Simulation summary

According to r2SCAN+rVV10, NaAlTe2 (I4/mcm, tetragonal) has an energy above the ground-state hull of 0.0 meV/atom, an atomisation energy per atom of 3.28 eV/atom, a calculated density of 4.42 g/cm3 and a SOC-corrected formation energy of -0.803 eV/atom.